compound & space group & functional & result \\
\hline
RbNaHfF6 & No. 163 & r²SCAN & principal component of the electric field gradient at the fluorine site 2.67 ×10²¹ V/m²; η of the EFG at F 0.09 \\
NbV2Se6 & No. 12 & r2SCAN+rVV10 & principal component of the electric field gradient at the niobium site -7.05 ×10²¹ V/m²; η of the EFG at Nb 0.05; abs(C_Q) for Nb 54.6 MHz; frequency of the uppermost Nb NQR line 9.09 MHz; principal component of the electric field gradient at the vanadium site -2.97 ×10²¹ V/m²; η of the EFG at V 0.85 \\
Ba2SrOs3O12 & No. 166 & r²SCAN & principal component of the electric field gradient at the barium site -3.68 ×10²¹ V/m²; η of the EFG at Ba 0.00; abs(C_Q) for Ba 21.0 MHz; frequency of the uppermost Ba NQR line 10.5 MHz; principal component of the electric field gradient at the strontium site 2.45 ×10²¹ V/m²; η of the EFG at Sr 0.00 \\
Mg8NiSn2 & No. 71 & r²SCAN & principal component of the electric field gradient at the nickel site -1.73 ×10²¹ V/m²; η of the EFG at Ni 0.93; abs(C_Q) for Ni 6.78 MHz; frequency of the uppermost Ni NQR line 3.85 MHz \\
FeRh2Ir & No. 65 & r²SCAN & principal component of the electric field gradient at the iron site -0.71 ×10²¹ V/m²; principal component of the electric field gradient at the rhodium site 2.07 ×10²¹ V/m² \\
CsZn2AsH2 & Cmcm & r²SCAN & principal component of the electric field gradient at the cesium site -1.99 ×10²¹ V/m²; η of the EFG at Cs 0.64; abs(C_Q) for Cs 0.165 MHz; frequency of the uppermost Cs NQR line 0.034 MHz; principal component of the electric field gradient at the zinc site -2.64 ×10²¹ V/m²; η of the EFG at Zn 0.24 \\
K2GeAs2 & No. 72 & r2SCAN+rVV10 & principal component of the electric field gradient at the potassium site 2.19 ×10²¹ V/m²; η of the EFG at K 0.46; abs(C_Q) for K 3.20 MHz; frequency of the uppermost K NQR line 1.65 MHz; principal component of the electric field gradient at the germanium site 0.75 ×10²¹ V/m²; η of the EFG at Ge 0.59 \\
ScIr2Al & No. 123 & r²SCAN & principal component of the electric field gradient at the scandium site 0.94 ×10²¹ V/m²; η of the EFG at Sc 0.00; abs(C_Q) for Sc 5.01 MHz; frequency of the uppermost Sc NQR line 1.07 MHz; principal component of the electric field gradient at the aluminum site -0.93 ×10²¹ V/m²; η of the EFG at Al 0.00 \\
C14H10Cl4Fe2N8 & No. 14 & r2SCAN+rVV10 & principal component of the electric field gradient at the iron site 16.1 ×10²¹ V/m²; η of the EFG at Fe 0.62 \\
Y2ZnSi & No. 11 & r²SCAN & principal component of the electric field gradient at the zinc site 1.57 ×10²¹ V/m²; η of the EFG at Zn 0.16; abs(C_Q) for Zn 4.63 MHz; frequency of the uppermost Zn NQR line 1.38 MHz; principal component of the electric field gradient at the silicon site -0.65 ×10²¹ V/m²; η of the EFG at Si 0.43 \\
Ce3NiSi3 & Imm2 & r²SCAN & principal component of the electric field gradient at the nickel site 6.51 ×10²¹ V/m²; η of the EFG at Ni 0.45; abs(C_Q) for Ni 25.5 MHz; frequency of the uppermost Ni NQR line 13.2 MHz \\
mozartite CaMnSiO4(OH) & - & r2SCAN+U & principal component of the electric field gradient at the silicon site 2.52 ×10²¹ V/m²; η of the EFG at Si 0.12 \\
Ca2Ag3Zn4In & No. 115 & r²SCAN & principal component of the electric field gradient at the calcium site 1.47 ×10²¹ V/m²; η of the EFG at Ca 0.13; abs(C_Q) for Ca 1.45 MHz; frequency of the uppermost Ca NQR line 0.310 MHz; principal component of the electric field gradient at the indium site -6.45 ×10²¹ V/m²; η of the EFG at In 0.00 \\
LiAc2SbO6 & No. 12 & r²SCAN & principal component of the electric field gradient at the lithium site 0.024 ×10²¹ V/m²; η of the EFG at Li 0.59; abs(C_Q) for Li 0.023 MHz; frequency of the uppermost Li NQR line 0.012 MHz; principal component of the electric field gradient at the actinium site -17.0 ×10²¹ V/m²; η of the EFG at Ac 0.83 \\
V4GaAlN2 & No. 187 & r²SCAN & principal component of the electric field gradient at the gallium site -13.4 ×10²¹ V/m²; η of the EFG at Ga 0.07; abs(C_Q) for Ga 55.6 MHz; frequency of the uppermost Ga NQR line 27.8 MHz; principal component of the electric field gradient at the aluminum site -3.67 ×10²¹ V/m²; η of the EFG at Al 0.08 \\
NbRhIrGa & No. 119 & r²SCAN & principal component of the electric field gradient at the niobium site -2.46 ×10²¹ V/m²; η of the EFG at Nb 0.00; abs(C_Q) for Nb 19.0 MHz; frequency of the uppermost Nb NQR line 3.17 MHz; η of the EFG at Rh 0.00 \\
Zr3RuAl3Si2 & No. 189 & r²SCAN & principal component of the electric field gradient at the zirconium site 5.12 ×10²¹ V/m²; η of the EFG at Zr 0.16; abs(C_Q) for Zr 21.8 MHz; frequency of the uppermost Zr NQR line 6.51 MHz; principal component of the electric field gradient at the ruthenium site 1.88 ×10²¹ V/m²; η of the EFG at Ru 0.00 \\
CsCd2ScBr8 & No. 12 & r2SCAN+rVV10 & principal component of the electric field gradient at the scandium site 0.29 ×10²¹ V/m²; η of the EFG at Sc 0.83; abs(C_Q) for Sc 1.56 MHz; frequency of the uppermost Sc NQR line 0.310 MHz \\
ScHfTa2C4 & No. 10 & r²SCAN & principal component of the electric field gradient at the scandium site 0.44 ×10²¹ V/m²; η of the EFG at Sc 0.28; abs(C_Q) for Sc 2.32 MHz; frequency of the uppermost Sc NQR line 0.493 MHz; principal component of the electric field gradient at the hafnium site 2.66 ×10²¹ V/m²; η of the EFG at Hf 0.18 \\
SrCeZn4 & No. 44 & r²SCAN & principal component of the electric field gradient at the strontium site -3.06 ×10²¹ V/m²; η of the EFG at Sr 0.22; abs(C_Q) for Sr 22.6 MHz; frequency of the uppermost Sr NQR line 3.75 MHz \\
ZnFeP2O7 & No. 2 & r2SCAN+U & principal component of the electric field gradient at the zinc site -4.78 ×10²¹ V/m²; η of the EFG at Zn 0.39; abs(C_Q) for Zn 14.1 MHz; frequency of the uppermost Zn NQR line 4.11 MHz; principal component of the electric field gradient at the iron site 14.9 ×10²¹ V/m²; η of the EFG at Fe 0.54 \\
RuBrCl6 & No. 15 & r2SCAN+rVV10 & principal component of the electric field gradient at the ruthenium site 10.3 ×10²¹ V/m²; η of the EFG at Ru 0.28; abs(C_Q) for Ru 115 MHz; frequency of the uppermost Ru NQR line 34.0 MHz; principal component of the electric field gradient at the bromine site 127 ×10²¹ V/m²; η of the EFG at Br 0.01 \\
CoC6O2N6H8 & No. 12 & r2SCAN+rVV10 & principal component of the electric field gradient at the cobalt site -11.7 ×10²¹ V/m²; η of the EFG at Co 0.48; abs(C_Q) for Co 119 MHz; frequency of the uppermost Co NQR line 24.9 MHz; principal component of the electric field gradient at the oxygen site -17.0 ×10²¹ V/m²; η of the EFG at O 0.77 \\
LiCdZnF6 & No. 102 & r²SCAN & principal component of the electric field gradient at the zinc site 3.72 ×10²¹ V/m²; η of the EFG at Zn 0.08; abs(C_Q) for Zn 11.0 MHz; frequency of the uppermost Zn NQR line 3.29 MHz \\